r²SCAN gives BiCm3Sn4O14 [R-3m, #166] a total moment μ_tot of 7 μB per formula unit and a magnetic polarization J of 0.27 T.